formula	symmetry	functional	volume of the unit cell [Å³]	number of atoms in the cell
Cu2CdTiS4	P-42m	r²SCAN	168.9	8